Simulation summary

Task: estimate the r²SCAN result for Ca$_{18}$Sr$_{8}$BaO$_{27}$ (space group R$\bar{3}$m).
Answer: net moment per formula unit 0.00 μB

Q: What does r2SCAN+rVV10 give for ZrMnSr$_{2}$Se$_{5}$ (space group Cmc2$_{1}$)?
A: The net magnetic moment is 0.00 μB/formula unit.